Formula & Symmetry & Case & expt. & Method & Remark & Result \\
\hline
hcp Ni & P63/mmc & +3% shear strain between [1-100] and [11-20] & unstrained Ni (fcc, Fm-3m): saturation moment per atom = 0.6 μB & HSE06 & doubtful: the cell isn't fully relaxed & magnetic moment 0.91 μB/atom \\
AgPt₂Ca₂ & Immm & - & - & r²SCAN & - & shear modulus 30.1 GPa; Young's modulus 80.8 GPa; Poisson ratio 0.34; density 8.90 g/cm³; hydrostatic bulk modulus 84.0 GPa; universal anisotropy index 0.62 \\
Pt₃PdAs & Cmcm & - & - & r²SCAN & - & theoretical band gap 0.00 eV \\
SnCdGeAsP & P1 & - & - & r²SCAN & - & states at the Fermi level per eV per atom of its element (As 4p) 0.031; states at the Fermi level per eV per atom of its element (P 3p) 0.037 \\
CsCl-type SmRh(110)/hexagonal GaN(101̄0) Schottky contact & - & - & - & r²SCAN+rVV10 with HSE06 band edges & this method failed a lab check: a barrier's change between two metals on one substrate; 4f levels left out & electron barrier 1.10 eV; hole barrier 2.10 eV \\
AgCu5Cl12 & P-1 & - & - & HSE06 & - & theoretical band gap 1.35 eV \\
Al₃Mo electrode on HfSiO₄ & - & - & - & r²SCAN with HSE06 band edges & a learned potential made the glass; doubtful & hole barrier 4.823 eV \\
α-Al(110)/AlB2-type YbSi₂(101̄1) & - & - & - & r²SCAN+rVV10 & - & work of separation 1.49 J/m²; shortest distance across 2.47 Å \\